First-principles data

When cerium monosulfide (CeS) in Fm-3m, #225 is calculated with r2SCAN, the reflectance (450 nm) is 43 %, the reflectance (550 nm) is 51 %, the reflectance (633 nm) is 46 % and the reflectance (650 nm) is 43 %. When Y3Mg9Ag2 in Immm, #71 is calculated with r2SCAN, the reflectance (450 nm) is 56 %, the reflectance (550 nm) is 56 %, the reflectance (633 nm) is 60 % and the reflectance (650 nm) is 63 %. We ran r2SCAN on ZrPd5Au6 in Cmmm, #65 and found that its reflectance (450 nm) is 59 %, its reflectance (550 nm) is 57 %, its reflectance (633 nm) is 58 % and its reflectance (650 nm) is 58 %. When Ag4Sn2Se5 in R-3m, #166 is calculated with r²SCAN+rVV10, the reflectance (450 nm) is 45 %, the reflectance (550 nm) is 44 %, the reflectance (633 nm) is 36 % and the reflectance (650 nm) is 36 %. When EuLuPd2 in P4/mmm, #123 is calculated with r2SCAN, the reflectance (450 nm) is 42 %, the reflectance (550 nm) is 60 %, the reflectance (633 nm) is 61 % and the reflectance (650 nm) is 61 %. We ran r2SCAN on Ta4Ru5Al in P4/mmm, #123 and found that its reflectance (450 nm) is 54 %, its reflectance (550 nm) is 51 %, its reflectance (633 nm) is 49 % and its reflectance (650 nm) is 49 %. When Ca2Pd4CuGa3 in P-4m2 is calculated with r2SCAN, the reflectance (450 nm) is 53 %, the reflectance (550 nm) is 65 %, the reflectance (633 nm) is 69 % and the reflectance (650 nm) is 70 %. When Hf3NbRu4 in Pmmm, #47 is calculated with r2SCAN, the reflectance (450 nm) is 52 %, the reflectance (550 nm) is 52 %, the reflectance (633 nm) is 53 % and the reflectance (650 nm) is 52 %. When Y6Cu5Zn in Cmmm, #65 is calculated with r2SCAN, the reflectance (450 nm) is 36 %, the reflectance (550 nm) is 38 %, the reflectance (633 nm) is 45 % and the reflectance (650 nm) is 49 %. When ScMg3Pd4 in P4/mmm, #123 is calculated with r2SCAN, the reflectance (450 nm) is 49 %, the reflectance (550 nm) is 54 %, the reflectance (633 nm) is 58 % and the reflectance (650 nm) is 61 %. When MgTiTa in P4/nmm, #129 is calculated with r2SCAN, the reflectance (450 nm) is 54 %, the reflectance (550 nm) is 52 %, the reflectance (633 nm) is 67 % and the reflectance (650 nm) is 69 %. When Ni8Si2As in C2/m, #12 is calculated with r2SCAN, the reflectance (450 nm) is 47 %, the reflectance (550 nm) is 53 %, the reflectance (633 nm) is 56 % and the reflectance (650 nm) is 56 %. When ErAuSn in P6_3mc, #186 is calculated with r2SCAN, the reflectance (450 nm) is 55 %, the reflectance (550 nm) is 56 %, the reflectance (633 nm) is 55 % and the reflectance (650 nm) is 54 %. When Y3Ir2Si4 in C2/m, #12 is calculated with r2SCAN, the reflectance (450 nm) is 42 %, the reflectance (550 nm) is 44 %, the reflectance (633 nm) is 47 % and the reflectance (650 nm) is 47 %. We ran r2SCAN on BaPd2GaSn in P4/nmm and found that its reflectance (450 nm) is 45 %, its reflectance (550 nm) is 70 %, its reflectance (633 nm) is 68 % and its reflectance (650 nm) is 67 %. When Mg6Au5Zn in Immm, #71 is calculated with r2SCAN, the reflectance (450 nm) is 88 %, the reflectance (550 nm) is 88 %, the reflectance (633 nm) is 87 % and the reflectance (650 nm) is 87 %. We ran r2SCAN on ScCu3Ga2 in P63/mmc and found that its reflectance (450 nm) is 57 %, its reflectance (550 nm) is 59 %, its reflectance (633 nm) is 60 % and its reflectance (650 nm) is 61 %. When KLa4Te5 in Immm, #71 is calculated with r²SCAN+rVV10, the reflectance (450 nm) is 20 %, the reflectance (550 nm) is 14 %, the reflectance (633 nm) is 17 % and the reflectance (650 nm) is 18 %. When CuPd2Te6 in P-31m is calculated with r²SCAN+rVV10, the reflectance (450 nm) is 76 %, the reflectance (550 nm) is 81 %, the reflectance (633 nm) is 80 % and the reflectance (650 nm) is 80 %. We ran r2SCAN on Pr7Ni3 in P63mc and found that its reflectance (450 nm) is 60 %, its reflectance (550 nm) is 62 %, its reflectance (633 nm) is 60 % and its reflectance (650 nm) is 59 %. We ran r2SCAN on Sc4CS2 in Cmmm, #65 and found that its reflectance (450 nm) is 31 %, its reflectance (550 nm) is 27 %, its reflectance (633 nm) is 33 % and its reflectance (650 nm) is 33 %. We ran r2SCAN on TaNbZn in Cmmm and found that its reflectance (450 nm) is 57 %, its reflectance (550 nm) is 57 %, its reflectance (633 nm) is 58 % and its reflectance (650 nm) is 58 %. We ran r2SCAN on Au2In3Ga9 in Immm, #71 and found that its reflectance (450 nm) is 81 %, its reflectance (550 nm) is 81 %, its reflectance (633 nm) is 80 % and its reflectance (650 nm) is 80 %. We ran r2SCAN on Ag7Zn5Sn in Imm2, #44 and found that its reflectance (450 nm) is 76 %, its reflectance (550 nm) is 76 %, its reflectance (633 nm) is 76 % and its reflectance (650 nm) is 75 %. We ran r2SCAN on Sc2AgIn5 in Pbam and found that its reflectance (450 nm) is 57 %, its reflectance (550 nm) is 67 %, its reflectance (633 nm) is 69 % and its reflectance (650 nm) is 69 %. We ran r2SCAN on TaWMo2 in Immm, #71 and found that its reflectance (450 nm) is 59 %, its reflectance (550 nm) is 57 %, its reflectance (633 nm) is 59 % and its reflectance (650 nm) is 60 %. When Mn2Ni3Ga in P-3m1, #164 is calculated with r2SCAN, the reflectance (450 nm) is 39 %, the reflectance (550 nm) is 45 %, the reflectance (633 nm) is 48 % and the reflectance (650 nm) is 48 %. We ran r2SCAN on BaMgZn2In2 in P-3m1, #164 and found that its reflectance (450 nm) is 64 %, its reflectance (550 nm) is 63 %, its reflectance (633 nm) is 62 % and its reflectance (650 nm) is 62 %. When Pd6Cu5Ge in Immm, #71 is calculated with r2SCAN, the reflectance (450 nm) is 52 %, the reflectance (550 nm) is 59 %, the reflectance (633 nm) is 64 % and the reflectance (650 nm) is 65 %. We ran r2SCAN on CuInGa3 in P2_1/m, #11 and found that its reflectance (450 nm) is 83 %, its reflectance (550 nm) is 83 %, its reflectance (633 nm) is 83 % and its reflectance (650 nm) is 83 %. We ran r2SCAN on FeCo6Ge in P-6m2, #187 and found that its reflectance (450 nm) is 65 %, its reflectance (550 nm) is 64 %, its reflectance (633 nm) is 63 % and its reflectance (650 nm) is 64 %. When Ba4Pt3Ge in Pmm2, #25 is calculated with r2SCAN, the reflectance (450 nm) is 41 %, the reflectance (550 nm) is 42 %, the reflectance (633 nm) is 40 % and the reflectance (650 nm) is 41 %.